Calculated properties

HSE06 predicts that Ir3PtNi2 intermetallic (space group P3m1, No. 156) has a density of states within about 0.2 eV of the Fermi level of 0.509 states/eV per atom, a spin polarisation near the Fermi level of 6.69 % and a largest spin moment on one atom of 1.324 μB. r2SCAN gives Cu2MnGaSe4 (copper manganese gallium selenide) (space group I-42m, No. 121) a volume of 22.1 Å³ per atom. r²SCAN shifted to the HSE06 gap gives BaTa(BF4)F6 (space group P2/c) a refractive index at long wavelengths of 1.43, an electronic permittivity of 2.04, a refractive index at 589 nm of 1.44, a birefringence at long wavelengths of 0.010, a birefringence at 589 nm of 0.010 and a Abbe number of 83. PBEsol predicts that TiMoIr2Co4 intermetallic (space group Amm2, No. 38) has a bulk modulus of 291 GPa. HSE06 predicts that Sr2Pt3Ge (space group R-3m) has a theoretical band gap of 0.00 eV. r²SCAN+U predicts that Sr6UO8 (strontium uranium oxide) (space group Fm-3m, No. 225) has a field gradient Vzz (Sr) of 5.03 ×10²¹ V/m², a field gradient's asymmetry (Sr) of 0.58, a quadrupole coupling size (Sr) of 37.1 MHz and a highest NQR line (Sr) of 6.01 MHz. LDA predicts that TiFePb2O6 (titanium iron lead oxide) (space group Fm-3m, No. 225) has a density of states within about 0.2 eV of the Fermi level of 0.413 states/eV per atom, a spin polarisation near the Fermi level of -68.25 % and a largest spin moment on one atom of 1.680 μB. r²SCAN+U gives MgNb4VO12 (magnesium niobium vanadium oxide) (space group P1, No. 1) a shear modulus of 56.7 GPa, a Young's modulus of 146 GPa, a Poisson ratio of 0.29, a density of 4.82 g/cm³, a hydrostatic bulk modulus of 115 GPa and a universal anisotropy index of 0.47.